DFT results

We ran hybrid DFT (HSE06) on MgCdZnHgSe4 in Pm (2 + 2 superlattice) and found that its CBM effective mass is 0.12 mₑ.

When ZnIn2Te3S in P1, #1 is calculated with r2SCAN+rVV10, the band center ε_5s − E_VBM of occupied Te states is -10.77 eV, the tellurium 5p occupation number per atom is 4.5, the band center ε_5p − E_VBM of occupied Te states is -2.18 eV, the sulfur 3p occupation number per atom is 4.8 and the band center ε_3p − E_VBM of occupied S states is -2.97 eV.

When BaMoO3 in C222_1, #20 is calculated with r2SCAN+U, the E_above_hull is 73 meV/atom and the mass density is 6.48 g/cm3. Measurements on BaMoO3 (cubic perovskite, Pm-3m) find a density of 7.08 g/cm³ (theoretical density).

We ran DFT (LDA) on IrTeBr in C2/m, #12 and found that its hole effective mass mh* harmonically averaged over directions is 0.827 mₑ.

When Y6BiAs3S2 in C2/m, #12 is calculated with DFT (r2SCAN), the imaginary part of the interband dielectric function at 3 eV is 8.4 and the imaginary part of the interband dielectric function at 5 eV is 8.4.

We ran r2SCAN+rVV10 on Tl3YSn2Se6 in C2/m, #12 and found that its mean imaginary dielectric constant ε₂ due to interband transitions at wavelengths of 800 to 2500 nm is 3.9.

We ran DFT (r2SCAN) on CaY2Pd9 in P4/mmm, #123 and found that its D(EF) is 0.53 per eV per atom.

When a missing Hg atom (VHg) in ordered Hg0.5Cd0.5O in C2/m, #12 (assuming phase equilibrium with the bulk decomposition products) is calculated with r2SCAN with HSE06 band edges (remark: The perfect crystal gains by a distortion that a defect or a carrier set off in another calculation, so it is probably unstable at 0 K, and these numbers are for the undistorted form), the defect formation energy E^f for a mid-gap Fermi level is 2.04 eV.

When CaCoSi2 in Cmcm, #63 is calculated with DFT (r2SCAN), the principal EFG component Vzz at the Ca site is -2.77 ×10²¹ V/m², the EFG asymmetry parameter η at the Ca site is 0.79, the magnitude of CQ(Ca) is 2.73 MHz, the Ca NQR frequency ν_NQR (highest line) is 0.545 MHz, the principal EFG component Vzz at the Co site is -3.43 ×10²¹ V/m² and the EFG asymmetry parameter η at the Co site is 0.24.

We ran r2SCAN+rVV10 on C11H8Fe2O7S2 in P-1, #2 and found that its oxygen 2p occupation number per atom is 4.4, its band center ε_2p − E_VBM of occupied O states is -5.73 eV, its sulfur 3p occupation number per atom is 4.2 and its band center ε_3p − E_VBM of occupied S states is -2.54 eV.

We ran DFT (LDA) on a neutral missing N atom (VN) (next to 3 In, 2 Sc and 1 Y) in YScIn2N4 in P2/m, #10 (32-site supercell) (remark: doubtful) and found that its net μ_spin per cell is 0.304 μB and its largest atomic spin magnetic moment is 0.040 μB.

When Ti2VMn5Co4Ge4 in P-42m, #111 is calculated with DFT (r2SCAN), the largest atomic magnetic moment is 3.17 μB, the saturation magnetic polarisation Js is 0.24 T, the Fermi-level spin polarization magnitude is 100 % and the energy of the lowest non-ferromagnetic order relative to the ferromagnetic state is 5 meV per magnetic atom.

We ran r2SCAN+rVV10 on RbHgSiTe3 in C2/m, #12 and found that its volume is 35.1 Å³/atom.

We ran r2SCAN+U on a (0001)-oriented ilmenite-type ZnMnO3 surface (outermost layer Zn, subsurface 3 O) and found that its mean tensile surface stress (τ11 + τ22)/2 is -1.2 N/m.

We ran PET-OMAD-S (machine-learned potential) on Cu6AsN in Fm-3m, #225 (remark: doubtful: the cell and its end members may not have kept one structure) and found that its formation energy referenced to the Pm-3m phases of Cu3N and Cu3As is 0.079 meV/atom.

When Na6S2Se in I4/mmm, #139 is calculated with hybrid DFT (HSE06) (remark: doubtful), the hole effective mass mh* harmonically averaged over directions is 1.698 mₑ.